DFT results

GeSi3 [#31]; DFT-PBEsol; conventional cell volume 165.1 Å³; number of atoms in the cell 8
Mg-Zr-Ni compound MgZrNi4 [#216]; rVV10; conventional cell volume (24 atoms) 328.4 Å³
Li4Rh3Ge (lithium rhodium germanide) [#31]; DFT-r2SCAN; conventional cell volume 211.7 Å³; number of formula units Z 2
InAlAs2 (indium aluminum arsenide) [#164]; SevenNet-l3i5 (machine-learned potential); conventional cell volume 86.88 Å³; number of formula units Z 1
BiCuO2 (bismuth copper oxide) [#11]; r²SCAN+rVV10; conventional cell volume 126.0 Å³; number of formula units Z 2; volume per atom 15.75 Å³
Cs2Pd3Se4 [Fmmm]; MACE-MPA-0 (machine-learned potential); conventional cell volume (Z = 4) 1086 Å³
Au-Zn compound Au2Zn3 [#43]; r²SCAN+rVV10; conventional cell volume (40 atoms) 605.6 Å³
ZrW3O8 (zirconium tungsten oxide) [#221]; r²SCAN+U; conventional cell volume 124.4 Å³; number of formula units Z 1
SrCd2Br5Cl [Cm]; DFT-r2SCAN; conventional cell volume (18 atoms) 586.3 Å³
GeSbTa [#129]; r²SCAN+rVV10; conventional cell volume 114.0 Å³; number of formula units Z 2
GdFeH6 (gadolinium iron hydride) [#166]; DFT-r2SCAN; conventional cell volume (hexagonal axes) 185.5 Å³; number of atoms in the cell 24
Sr3Sn2O7 (strontium tin oxide) [#63]; MACE-MPA-0 (machine-learned potential); conventional cell volume 704.2 Å³; number of formula units Z 4; volume per atom 14.67 Å³